## mcconnellite (CrCuO2)
r2SCAN+D3 results
remark: the highest of several in any direction; with HSE06's ε∞
LO phonon at Γ: 779 cm⁻¹